compound, space group, case, functional, result
trigonal Al3BN2P2, P3m1, -, hybrid DFT (HSE06), theoretical bandgap energy 0.00 eV
tetragonal Rh2PdSb, I4/mmm, -, PET-MAD-S 1.6 (machine-learned potential), lowest optical-branch frequency at the BZ center (negative for an imaginary mode) 141.4 cm⁻¹
rhombohedral KPt2S3, R-3m, -, DFT (r2SCAN), E_coh with spin-orbit coupling 4.12 eV atom⁻¹
monoclinic Li4Mn3Cr(PO4)4, Pm, -, hybrid DFT (HSE06), theoretical bandgap energy 3.73 eV
monoclinic Ca3Ce2PaP6, C2/m, -, hybrid DFT (HSE06), theoretical bandgap energy 0.00 eV
Sr2CuWO6, I4/m, "(001) surface, ending in CuWO4 over O, from the bulk band edges", DFT (r2SCAN), surface ionization potential 5.70 eV
monoclinic SrAgVTe3, P21/m, -, DFT (LDA), theoretical bandgap energy 0.00 eV
hexagonal Nb4GaB2P, P-6m2, -, DFT (r2SCAN), average atomic basin volume of niobium from Bader analysis 13.5 Å^3; average atomic basin volume of gallium from Bader analysis 20.3 Å^3; average atomic basin volume of boron from Bader analysis 12.5 Å^3; average atomic basin volume of phosphorus from Bader analysis 18.0 Å^3
orthorhombic ZrGeTe4, Cmc21, -, r2SCAN and r2SCAN+rVV10, frequency of the highest polar LO mode 240 cm⁻¹
rhombohedral Ba2EuTaO6, R-3, -, DFT (r2SCAN), averaged Ba self-IFC 88 N/m; averaged Eu self-IFC 239 N/m; averaged Ta self-IFC 434 N/m; averaged O self-IFC 153 N/m
tetragonal Ra2CaCu2HgO6, P4/mmm, -, DFT (r2SCAN), electron effective mass 0.87 m_0
tetragonal Ca3YIn12, P4/mmm, -, DFT (r2SCAN), reflectivity at 450 nm 79 %; reflectivity at 550 nm 81 %; reflectivity at 633 nm 82 %; reflectivity at 650 nm 82 %